Calculated properties

hexagonal cadmium telluride, Co_i by r2SCAN+rVV10 => ΔV on adding one Co atom 7.9 Å3, change in total magnetic moment of the cell on adding one Co atom 1.12 μ_B